Calculations on cubic MnFe2Sn [Fm-3m] with DFT-r2SCAN (remark: not the ground state; doubtful) yield a lowest Γ-point phonon frequency excluding acoustic modes (imaginary reported as negative) of 104.4 1/cm.
With DFT-r2SCAN, we obtain for the 99Ru Mössbauer spectrum of La5Ru3Ga2 [I213] a δIS (Ru, rel. to Ru metal) of -0.01 mm/s, a Mössbauer quadrupole coupling of ruthenium of -1.22 mm/s, a Ru-site Vzz of -15.8 ×10²¹ V/m² and an EFG asymmetry parameter η at the Ru site of 0.80.
With MACE-MPA-0 (machine-learned potential), we obtain for monoclinic BaAuNiF6 [C2] a volume of 18.0 Å^3/atom.
With r²SCAN+rVV10, we obtain for R-3m PtCoO2(01-12) on P42/mnm TiO2(100) a d_min (film–substrate) of 1.82 Å and an interfacial dipole energy of -0.428 eV.